Calculated properties

With OFR2, we obtain for Ti₅W (P1̄) a density of electronic states g(E) within roughly 0.2 eV on either side of the Fermi level of 1.269 states/eV per atom.
With r2SCAN, we obtain for AgCuIn (I4mm) a density of electronic states g(E) within roughly 0.2 eV on either side of the Fermi level of 0.234 states/eV per atom and an average electron speed at the Fermi level of 12.64 10⁵ m/s.
With rSCAN, we obtain for Ti₂AgAl₃ (P3m1) a density of electronic states g(E) within roughly 0.2 eV on either side of the Fermi level of 0.656 states/eV per atom.
Calculations on HfNb₂Mo (Immm) with WC yield a density of electronic states g(E) within roughly 0.2 eV on either side of the Fermi level of 1.124 states/eV per atom and an average electron speed at the Fermi level of 4.070 10⁵ m/s.